First-principles data

crystal	symmetry	method	remark	top optical phonon [cm-1]
NdMgSi2	I41/amd, #141	r²SCAN	without LO-TO splitting	472